Simulation summary

compound & space group & method & unit cell volume [Å³] & number of atoms in the cell \\
\hline
TaMo4 & I4/m, no. 87 & PBEsol & 157.3 & 10 \\